Simulation summary

1. SrAg2GeTe4 (I222, #23): r²SCAN+rVV10 colour CIELAB (L*) 68, colour CIELAB (a*) -6, colour CIELAB (b*) 4, colour CIELAB (C*) 7